Simulation summary

MgLa3Ru (Pm-3m, cubic), +1% biaxial strain in the (001) plane, other dimensions held; HSE06 hybrid DFT; computed band gap 0.00 eV
La3InO6 (Cmc21, orthorhombic), oxygen-site nitrogen, site 4a at 0 0.47 0.73; r2SCAN with HSE06 band edges (remark: further charges may be stable); transition level above valence band (+3/+2) 1.12 eV; transition level below conduction band (+3/+2) 3.16 eV; transition level above valence band (+2/+1) 1.55 eV; transition level below conduction band (+2/+1) 2.73 eV; transition level above valence band (+1/0) 1.78 eV; transition level below conduction band (+1/0) 2.50 eV
SrPtSi3 (I4mm); PBEsol+SOC; electron phonon coupling lambda 0.42; three lowest branches share of lambda 23 %; superconducting temperature 0.57 K; superconducting temperature anisotropic 0.61 K; superconducting temperature by McMillan's formula 0.69 K; superconducting temperature by Allen and Dynes formula 0.71 K
C2/c SrGeO3(10-1) on R-3c AlF3(01-12); r2SCAN+rVV10; work of separation 1.10 J/m²; shortest distance across 1.78 Å; interface dipole -1.71 eV